First-principles data

An atomically thin sheet of platinum cadmium antimonide (PtCdSb3) (I4mm, no. 107) (3 monolayers) was studied in r²SCAN (remark: doubtful), where its electron work function equals 4.50 eV.
Within PBE, the (100) surface of YO (Fm-3m) is found to have an electron work function of 3.05 eV.
Within r2SCAN+rVV10, the (001) face of Sr-Th-Pt compound SrThPt2 (Pmmn, no. 59) is found to have an electron work function of 2.50 eV.
The (110) face of Zr-Cd compound Zr3Cd (P4/mmm, no. 123) was studied in r²SCAN, where its electron work function equals 3.90 eV.
A (11-20) surface slab of Au-Ag compound AuAg (≈7-Å-thick layer) was studied in rSCAN, where its electron work function equals 4.76 eV.
Within PBE, the (0001) face of Li-Rh compound LiRh (P-6m2, no. 187) is found to have an electron work function of 2.40 eV.
Within r²SCAN, the (010) face of CrB-type yttrium monosilicide (Cmcm, no. 63) is found to have an electron work function of 2.32 eV.
The (110) face of CaBe2Ge2-type BaPt2As2 was studied in r²SCAN, where its electron work function equals 3.43 eV.
Within PBEsol, the (11-20) face of Au-Cu-Sn compound AuCuSn2 (P-3m1, no. 164) (4.2 Å thick film) is found to have an electron work function of 4.55 eV.
The (11-20) face of Mg-Ni-Zn-Sn compound Mg2NiZnSn2 (R3m, no. 160) (8.7 Å thick film) was studied in PBEsol, where its electron work function equals 4.11 eV.
The (112) face of zirconium palladium silicide (ZrPd2Si2) (I4/mmm, no. 139) was studied in r²SCAN, where its electron work function equals 4.65 eV.
The (10-12) face of Ce-Pd-Bi compound CePdBi (P6_3/mmc, no. 194) was studied in r2SCAN+rVV10, where its electron work function equals 3.58 eV.
Within PBEsol, a (110) surface slab of scandium indium nitride (ScInN2) (≈9-Å-thick layer, film plane {100} in the underlying cubic frame, outermost Sc exchanged for Y) is found to have an electron work function of 3.37 eV.
The (001) surface of ZrGeSi (C2/c) (6.8 Å film) was studied in PBEsol, where its electron work function equals 3.66 eV.
The (11-20) face of Li-Pt compound LiPt (P-6m2, no. 187) (5.5 Å thick film) was studied in PBE, where its electron work function equals 4.04 eV.
Within PBEsol, the (001) face of zirconium platinum silicide (ZrPtSi) (Pnma, no. 62) (15.1 Å thick film) is found to have an electron work function of 3.95 eV.